Crystal & Space group & Functional & Hyperbolic window width [eV] & Average interband ε₂ between 800 and 2500 nm \\
\hline
hexagonal Sc3P2Se & No. 194 & r²SCAN & 0.50 & 11 \\
monoclinic NaAg2PtBr8 & No. 10 & r²SCAN+rVV10 & 0.36 & 2.0 \\
SrNi6Cu6 & Immm & r²SCAN & 0.00 & 41 \\
tetragonal Ca2Pd5InGe2 & No. 127 & r²SCAN & 0.00 & 40 \\
rhombohedral MgZn6Ga12 & No. 148 & r²SCAN & 0.00 & 109 \\
Ni3AsS & Pmc21 & r²SCAN & 0.00 & 38 \\
hexagonal Sc2In & No. 189 & r²SCAN & 0.10 & 23 \\
RhPtSn & P63/mmc & r²SCAN & 0.00 & 35 \\
monoclinic HfZr3Pd4 & No. 6 & r²SCAN & 0.00 & 39 \\
hexagonal Sc3Ir3Ge2B & No. 189 & r²SCAN & 0.94 & 14 \\
rhombohedral Sc4Ni2RhCu & No. 166 & r²SCAN & 0.00 & 28 \\
V6MoIr & Amm2 & r²SCAN & 0.00 & 57 \\